Computed values

When Y2BiO5 (space group P21/c) is calculated with r²SCAN+rVV10, the energy above the convex hull of competing phases is 22 meV/atom and the crystal binding energy relative to isolated atoms is 6.10 eV atom⁻¹.

When Rb2KTlI4 (space group P2/m) is calculated with HLE16, the mean electronic dielectric constant ε_∞ is 2.544 and the direction-averaged n(0) is 1.595.

We ran r2SCAN meta-GGA on AcPdPtO6 (space group P-31c) and found that its DOS at E_F with SOC is 0.59 per eV per atom.

When CaCoAuP (space group P4/nmm) is calculated with r2SCAN meta-GGA, the elastic stiffness C11 is 178 GPa, the elastic stiffness C12 is 62.9 GPa, the elastic stiffness C13 is 54.4 GPa, the elastic stiffness C33 is 106 GPa, the elastic stiffness C44 is 19.6 GPa and the elastic stiffness C66 is 79.5 GPa.

When R-3m B13C2(0001) on Pm-3m RuAl(111) is calculated with r²SCAN+rVV10, the separation work is 5.34 J/m^2, the shortest film–substrate distance is 2.02 Å and the contact potential is 1.00 eV.

When Ba2Cu3Au (space group Fmmm) is calculated with r2SCAN meta-GGA, the shear elastic modulus is 21.0 GPa, the elastic modulus (E) is 54.8 GPa, the Poisson coefficient is 0.30, the volumetric mass density is 7.17 g/cm³, the bulk modulus −V(∂P/∂V) is 46.1 GPa and the A_U is 0.09.

When ScNiPdIn (space group F-43m) is calculated with HSE06 hybrid DFT, the lowest zone-centre optic mode frequency (negative when imaginary) is 95.71 cm-1.

When the Ca2RhAl3(0001) surface (space group P63/mmc) (outermost layer Rh, subsurface Ca) is calculated with r2SCAN meta-GGA, the work function Φ is 2.64 eV.

We ran DFT (PBEsol) on FeRhPdMn (space group I-4m2) and found that its net spin moment is 0.03 μ_B/atom.

We ran r2SCAN meta-GGA on KSn4(PO4)3 (space group R3c) and found that its largest linear electro-optic coefficient is 1.49 pm/V, its maximum electro-optic figure of merit n³r is 8.92 pm/V and its largest electro-optic n³r normalised to the permittivity along the field is 1.28 pm/V.

We ran DFT (PBEsol) on Ti5Cu8Zn3 (space group Pm-3m) and found that its net spin moment is 0.14 μ_B/atom.

We ran r²SCAN with HSE06 band edges on K replacing Ba (K(Ba)) in Ba3HfF10 (space group Cmcm) (multiplicity 4, Wyckoff letter c, fractional position 0, 0.11, 0.25) (remark: further charges may be stable) and found that its zero-phonon line for electron capture in charge state 0 is 6.38 eV, its d_FC (electron capture, initial charge state 0) is 3.09 eV, its mean phonon energy ħω for electron capture at q = 0 is 44 meV, its Huang–Rhys factor (lower bound) for electron capture in the 0 charge state is 70.9, its classical electron capture barrier for charge state 0 is 0.88 eV and its E_em (radiative e⁻ capture, initial charge 0) is 3.30 eV.

When As replacing Sb (As(Sb)) (3-fold site) in kagome KV3Sb5 (1 out of 15) is calculated with DFT (PBEsol), the energy of substitution is -0.33 eV.

We ran r2SCAN meta-GGA on TaRe2Al (space group Fm-3m) and found that its shear elastic modulus is 109 GPa and its elastic modulus (E) is 287 GPa.

We ran r2SCAN meta-GGA on HfN (space group P63/mmc) and found that its ΔH_f is -1.90 eV atom⁻¹. As measured, HfN (B1, Fm-3m) has a formation enthalpy of -88.2 kcal/mol (298 K).

When Sr6SbP2Cl3 (space group C2/m) is calculated with r²SCAN+rVV10, the E_hull is 57 meV/atom, the crystal binding energy relative to isolated atoms is 4.04 eV atom⁻¹, the volumetric mass density is 3.62 g/cm³ and the formation energy with SOC is -1.917 eV atom⁻¹.

When MnHf(AsO4)2 (space group I-4m2) is calculated with HSE06 hybrid DFT, the size of the largest magnetic moment inside any manganese atomic sphere is 4.31 μ_B.

We ran r²SCAN+rVV10 on NiHg7As8P8 (space group P1) and found that its ΔH_f is 0.10 eV atom⁻¹.

When Tl2HgSn3Br8 (space group R3m) is calculated with r²SCAN+rVV10, the volume is 39.0 Å^3/atom.

We ran r2SCAN meta-GGA on Mo8P5 (space group Pm) and found that its resistivity × MFP, worst axis is 47.4 ×10⁻¹⁶ Ω m².

When the La2Pt3Al4Si2(010) surface (space group Cmmm) (outermost layer half a layer of La, subsurface Pt) is calculated with r2SCAN meta-GGA, the work function Φ is 2.04 eV.

When CaIn2SnTe4 (space group P2/m) is calculated with r²SCAN+rVV10, the r.m.s. amplitude of vibration of calcium parallel to the a axis at 298 K is 0.123 Å, the u_rms(Ca) along b at 298 K is 0.116 Å, the r.m.s. amplitude of thermal vibration of Ca along the c-axis at T = 298 K is 0.122 Å, the r.m.s. amplitude of vibration of indium parallel to the a axis at 298 K is 0.135 Å, the u_rms(In) along b at 298 K is 0.131 Å and the r.m.s. amplitude of thermal vibration of In along the c-axis at T = 298 K is 0.135 Å.

We ran r²SCAN+U on LiMgMoCl6 (space group P-31c) and found that its electron effective mass in the ab plane is 12 m0 and its m_e*[001] is 9.2 m0.

When a statistically disordered mixed crystal of HfS0.481Se1.519 (space group P-3m1) is calculated with r²SCAN+rVV10, the enthalpy of mixing is 1.9 meV/atom, the solid-solution interaction parameter W is 0.016 eV per shared site, the volumetric mass density is 7.06 g/cm³ and the unit-cell volume increase over the Vegard value is 0.4 %.

When FrNbCl6 (space group C2/c) is calculated with r²SCAN+rVV10 shifted to the HSE06 gap, the refractive index at 589 nm for light polarized nearly perpendicular to the ab plane is 2.11, the index of refraction along b at a wavelength of 589 nm is 2.13 and the n(589 nm) at 9° from the a axis is 2.14.

We ran r2SCAN meta-GGA on LiAcO(TeO3) (space group P21/m) and found that its V_zz(Li) is -0.153 ×10²¹ V/m², its quadrupole asymmetry parameter for lithium is 0.36, its absolute value of eQV_zz/h at the lithium nucleus is 0.148 MHz, its highest Li NQR frequency is 0.076 MHz, its V_zz(Ac) is -20.0 ×10²¹ V/m² and its quadrupole asymmetry parameter for actinium is 0.31.

We ran r²SCAN+rVV10 on PbS(111) with a PtSe2(0001) overlayer and found that its shortest film–substrate distance is 3.26 Å and its interface dipole potential step ΔV is 0.92 eV.

We ran r2SCAN meta-GGA on LiN3 (space group I4/mcm) and found that its mean electronic dielectric constant ε_∞ is 3.160, its direction-averaged n(0) is 1.778 and its birefringence (n_e − n_o) is -0.379.

We ran r²SCAN+rVV10 on GaGeTe3 (space group Cmc21) (remark: elastically unstable) and found that its volumetric mass density is 5.88 g/cm³.

When InPd (space group P63/mmc) is calculated with r²SCAN-L, the mean density of states in a window of roughly ±0.2 eV centred on E_F is 0.352 states/eV per atom and the mean Fermi velocity ⟨v_F⟩ is 9.256 10⁵ m/s.

When YbRe2O8 (space group P-3m1) is calculated with HSE06 hybrid DFT, the computed smallest direct gap is 1.10 eV, the computed band gap with SOC is 0.59 eV and the computed smallest direct gap including spin–orbit coupling (SOC) is 0.59 eV.

We ran HSE06 hybrid DFT on Hf2ZrMoN2 (space group Amm2) (lattice parameters set to Hf2TiMoN2 values) and found that its mean density of states in a window of roughly ±0.2 eV centred on E_F is 0.303 states/eV per atom.